{"formula": "rhombohedral NaPO3NH3", "sg": "R-3", "xc": "r2SCAN+rVV10", "total spin moment per formula unit [μB]": 0.00}
{"formula": "CsGaAlAsTe2", "sg": "P2221", "xc": "HSE06+D3", "net moment per formula unit [μB]": 0.00}
{"formula": "orthorhombic Cs2Au2SnS4", "sg": "Fddd", "xc": "r2SCAN+rVV10", "total magnetic moment [μB per formula unit]": 0.00}
{"formula": "monoclinic Cu3Co5O8", "sg": "C2/m", "xc": "PBE+U", "remark": "another spin order may be lower", "total magnetic moment [μB per formula unit]": 2.00}
{"formula": "hexagonal La3TiSb5", "sg": "P63/mcm", "xc": "r2SCAN+rVV10", "net magnetic moment [μB per formula unit]": 0.00}
{"formula": "rhombohedral LiBO2", "sg": "R-3m", "xc": "r2SCAN meta-GGA", "magnetic moment per formula unit [μB]": 0.00}
{"formula": "tetragonal Hf5TaOs3Cu", "sg": "P4/nmm", "xc": "r2SCAN meta-GGA", "magnetic moment [μB/formula unit]": 0.00}
{"formula": "cubic Eu3S4", "sg": "I-43d", "xc": "vdW-DF2", "net moment per formula unit [μB]": 19.00}